According to r2SCAN+rVV10, Cl4 I2 Na2 Te1 [#58] has a total magnetic moment per atom of 0.0 μB per atom.
At the r²SCAN level, Ag4 F1 Ni1 O2 [#166] (remark: the magnetic order is undecided) shows a total magnetic moment per atom of 0.0 μB per atom.
According to optB86b-vdW, Br1 In2 S2 [#12] has a total magnetic moment per atom of 0.0 μB per atom.
At the r²SCAN level, Bi1 Pt2 Sc5 [#140] shows a total magnetic moment per atom of 0.0 μB per atom.
At the r²SCAN level, Ba1 H2 [#225] shows a total magnetic moment per atom of 0.0 μB per atom.
At the r²SCAN level, NaBiTeS [R3m] shows a total magnetic moment per atom of 0.0 μB per atom.
At the r²SCAN level, F6 Si1 Sr1 [#166] shows a total magnetic moment per atom of 0.0 μB per atom.
According to r²SCAN, Rb1 S1 Tl1 [#194] has a total magnetic moment per atom of 0.0 μB per atom.
At the r²SCAN level, BaPb2Bi [I4/mmm] shows a total magnetic moment per atom of 0.0 μB per atom.
At the PBE level, As4 Pb1 Rh6 [#187] shows a total magnetic moment per atom of 0.0 μB per atom.
According to r2SCAN+rVV10, BaMgPb [P4/nmm] has a total magnetic moment per atom of 0.0 μB per atom.
At the r²SCAN level, K2 Mn3 Te4 [#21] shows a total magnetic moment per atom of 0.6 μB per atom.
At the r²SCAN level, Co1 Ge1 Se3 [#132] shows a total magnetic moment per atom of 0.0 μB per atom.
According to r2SCAN+rVV10, Ir1 Pa1 Sn1 [#216] has a total magnetic moment per atom of 0.0 μB per atom.
At the r²SCAN level, Li3NbO4 [I-43m] shows a total magnetic moment per atom of 0.0 μB per atom.
At the PBE level, Mn1 Ni5 Sb2 [#129] shows a total magnetic moment per atom of 0.0 μB per atom.
According to r2SCAN+rVV10, Cs2 F6 In1 Na1 [#225] has a total magnetic moment per atom of 0.0 μB per atom.
According to HSEsol, Br3 Cs1 Cu2 [#63] has a total magnetic moment per atom of 0.0 μB per atom.
At the PBE level, Cd1 Te1 [#164] shows a total magnetic moment per atom of 0.0 μB per atom.
According to r²SCAN, BaAu2H4 [P-3m1] has a total magnetic moment per atom of 0.0 μB per atom.
According to r2SCAN+rVV10, Ag1 Au1 Cs2 S2 [#12] has a total magnetic moment per atom of 0.0 μB per atom.
At the r2SCAN+D4 level, Br1 Cu1 Hg1 Se1 [#51] shows a total magnetic moment per atom of 0.0 μB per atom.
According to r²SCAN, ZnFe2TcO6 [R32] has a total magnetic moment per atom of 0.0 μB per atom.
At the r²SCAN level, F1 K2 P3 Th2 [#160] shows a total magnetic moment per atom of 0.0 μB per atom.
According to r²SCAN, Ag3 B6 I1 O10 [#160] has a total magnetic moment per atom of 0.0 μB per atom.
According to rev-vdW-DF2, Ge1 Hf1 Te1 [#129] has a total magnetic moment per atom of 0.0 μB per atom.
According to r2SCAN+rVV10, Br2 Cr4 Se5 [#12] has a total magnetic moment per atom of 0.0 μB per atom.
At the r2SCAN+rVV10 level, Br3 H4 N1 Si1 [#161] shows a total magnetic moment per atom of 0.0 μB per atom.
At the PBE level, Nb3Mn [Pm-3n] shows a total magnetic moment per atom of 0.0 μB per atom.
According to r2SCAN+rVV10, Ge1 Ir1 Lu1 [#62] has a total magnetic moment per atom of 0.0 μB per atom.
According to r²SCAN, ThCo2B2 [I4/mmm] has a total magnetic moment per atom of 0.0 μB per atom.
At the r²SCAN level, SmBiV2O8 [I-4m2] (remark: 4f moments left out) shows a total magnetic moment per atom of 0.0 μB per atom.